r2SCAN with HSE06 band edges gives lithium aluminum nitride (Li3AlN2) [Ia-3] a p type limit above valence band of 0.74 eV and a n type limit below conduction band of 0.64 eV.